Sn2SSe (R-3m) / PET-MAD-S 1.6 (machine-learned potential) / unit-cell volume (hexagonal axes) 312.5 Å³ / number of atoms in the cell 12
KInO2 (R-3m) / HSE06 hybrid DFT / cell volume V (hexagonal axes) 202.6 Å³ / number of formula units Z 3
cubic Ag2O (Pn-3m) / r2SCAN meta-GGA / volume of the conventional unit cell (Z = 2) 107.5 Å³ / volume per atom 17.91 Å³
Rh2NiAl3 (P4/mmm) / mBEEF / unit cell volume 75.46 Å³ / number of atoms in the cell 6